Computed values

Ba3CaIr2O8 (#164); HSE06; net magnetic moment 0.14 μB/atom
Nb3VGa2C2 (#156), (11-20)-oriented surface, 7.7 Å thick layer; HSE06; work function 3.54 eV
C12H13NO3RuSi (P-1); r2SCAN+rVV10; mean electron effective mass 11.00 m_e
CdGeN2 (#33), Cd monovacancy (V_Cd); r2SCAN with HSE06 band edges; transition level above valence band (-1/-2) 1.36 eV; transition level below conduction band (-1/-2) 0.90 eV
Sr2Pt2In3Sn (#8); r2SCAN; mean Bader basin volume (Sr) 19.5 Å³; mean Bader basin volume (Pt) 27.8 Å³; mean Bader basin volume (In) 25.2 Å³; mean Bader basin volume (Sn) 26.9 Å³
Ca2AgNiN2 (#47); r2SCAN; interband ε2 (3 eV) 6.2; interband ε2 (5 eV) 4.7
La2Ni2GeSi (#99); r2SCAN; electrons per atom (filled shells, Ge 4s) 1.4; band centre from the Fermi level (filled shells, Ge 4s) -8.84 eV; electrons per atom (filled shells, Ge 4p) 3.0; band centre from the Fermi level (filled shells, Ge 4p) -2.77 eV; electrons per atom (filled shells, Si 3p) 3.0; band centre from the Fermi level (filled shells, Si 3p) -2.89 eV
CsAlS2 (Ama2); PBEsol; volume 33.4 Å³/atom
Ni2TaPO7 (#8); PBEsol (remark: not the ground state); lowest optical phonon at the zone centre (negative if imaginary) 71.75 cm⁻¹
Ta2Ru3Al (#123); PBEsol; density of states within about 0.2 eV of the Fermi level 0.776 states/eV per atom; shear modulus (Hill average) 88.80 GPa; Young's modulus (Hill average) 238.7 GPa; elastic constant C11 326.3 GPa; elastic constant C12 224.1 GPa; elastic constant C13 205.7 GPa
Sr3MgTa2O9 (#164); r2SCAN with spin–orbit coupling; valence spin splitting 0.00 meV; valence spin splitting coefficient α 0.00 eV Å; conduction split off energy 0.34 eV; conduction spin splitting 0.00 meV; conduction spin splitting coefficient α 0.00 eV Å
Ti5Mn3 (#123); r2SCAN; elastic constant (C11) 245 GPa; elastic constant (C12) 59.5 GPa; elastic constant (C13) 71.9 GPa; elastic constant (C33) 203 GPa; elastic constant (C44) 23.6 GPa; elastic constant (C66) 20.0 GPa
TiTa3Si2 (Fmm2), +0.5% biaxial strain in the (001) plane; PBEsol; lowest optical phonon at the zone centre (negative if imaginary) 111.9 cm⁻¹
I-4 Cu2ZnSnS4(100) on Pm-3m CsPbCl3(100); r2SCAN+rVV10; shortest distance across 2.32 Å
Au5Ge2Te7 (C2); r2SCAN+rVV10; electrons per atom (filled shells, Au 5d) 9.7; band centre from the Fermi level (filled shells, Au 5d) -4.24 eV; electrons per atom (filled shells, Ge 4s) 1.5; band centre from the Fermi level (filled shells, Ge 4s) -9.38 eV; electrons per atom (filled shells, Ge 4p) 2.4; electrons per atom (filled shells, Te 5s) 1.8
SrGe3Se4 (Pm); r2SCAN and r2SCAN+rVV10; highest polar longitudinal frequency 254 cm-1